{"formula": "GaInAsSb", "sg": "Pmm2", "xc": "vdW-DF-C09", "unit-cell volume (4 atoms) [Å³]": 116.0, "volume per atom [Å³]": 28.99}